Q: What does PBEsol give for Si: silicon with 1 Cu and 1 Li added, in charge state +1, structure 76a596?
A: The energy from the start is -1.00 eV.